DFT results

## Aurivillius-phase SrBi4Ti4O15 (Cmc21)
r²SCAN results
elastic constant C11: 138 GPa
elastic constant C12: 73.0 GPa
elastic constant C13: 47.4 GPa
elastic constant C22: 223 GPa
elastic constant C23: 17.9 GPa
elastic constant C33: 162 GPa

## NaLa2TaO6 (P21/c)
DD-RSH-CAM with spin-orbit coupling results
computed energy gap: 7.0 eV